Simulation summary

SevenNet-l3i5+D3(BJ) (machine-learned potential) gives RbPS3 in Immm, orthorhombic a volume of the unit cell of 531.2 Å³ and a number of formula units Z of 4.
PET-MAD-S 1.6 (machine-learned potential) predicts that IrBiSe in P2_13, cubic has a volume of the unit cell of 256.0 Å³ and a number of atoms in the cell of 12.